When Mg3V2O8 (magnesium orthovanadate) (space group #64) is calculated with r2SCAN meta-GGA, the computed band gap E_g is 3.7 eV. In experiments on it, the optical gap is 3.85 eV (fundamental absorption boundary, optical absorption).

We ran DFT (PBEsol) on B3 beryllium telluride (-1% [111] uniaxial strain) and found that its electron effective mass is 0.34 m₀.

We ran HSE06 hybrid DFT on O4S3Sm4 (space group #38) (remark: 4f levels left out) and found that its computed minimum direct band gap is 3.19 eV.

We ran r2SCAN meta-GGA on CuRhSe4 (space group P21/c) and found that its calculated density is 7.09 g/cm^3, its cohesive energy per atom is 3.58 eV/atom and its DOS at E_F is 0.314 per eV per atom.

We ran r²SCANh on AlCdPS (space group #31) and found that its computed band gap E_g is 3.0 eV.

When Cs2O4Sr (space group #122) is calculated with r2SCAN meta-GGA, the clamped-ion permittivity ε_∞ computed with the r2SCAN functional is 3.03.

We ran PW91 on zinc-blende ZnS (space group #216) and found that its electron effective mass is 0.18 m₀. When it is measured, the electron mass is 0.34 m_e (zincblende, average mass at zone centre).

When TaCu5 (space group R-3c) is calculated with DFT-LDA, the computed band gap E_g is 0.0 eV.

When fcc silver ((001) plane strained biaxially by -2%) is calculated with DFT (PBEsol), the ab-plane electron-phonon resistivity at room temperature is 1.589 μΩ·cm, the c-axis resistivity due to electron-phonon scattering at room temperature is 1.607 μΩ·cm, the electron-phonon coupling strength λ is 0.119 and the mean free path l_e of conduction electrons at room temperature is 53.84 nm. Experiment gives unstrained Ag (Fm-3m) a resistivity of 1.6 μΩ cm (300 K) and an electron–phonon coupling constant of 0.13 (recommended thermodynamic lambda). Experiment gives unstrained Ag (fcc, Fm-3m) a resistivity of 1.6 μΩ cm (293 K).

We ran r2SCAN meta-GGA on CoPTa4 (space group #124) and found that its calculated density is 14.58 g/cm^3, its cohesive energy per atom is 7.13 eV/atom and its DOS at E_F is 0.49 per eV per atom.

When LiMnPdAs (space group Cmme) is calculated with r2SCAN meta-GGA, the atomic volume is 14 Å³/atom.

When a nanosheet of Pt3SSe5 (space group #157) (number of layers: 1) is calculated with PBE+D3(BJ), the energy of cleavage is 0.6 J m⁻².